HgPdBr₄ (space group P2₁/c) | r2SCAN+rVV10 | nearest-neighbour Pd–Br distance: 2.44 Å | nearest-neighbour Hg–Br distance: 2.71 Å
Ca3Ni6RuB2 (space group R-3m) | r2SCAN | nearest-neighbour Ni–B distance: 2.01 Å | nearest-neighbour Ni–Ru distance: 2.64 Å | nearest-neighbour Ca–Ni distance: 2.90 Å | nearest-neighbour Ca–Ru distance: 2.98 Å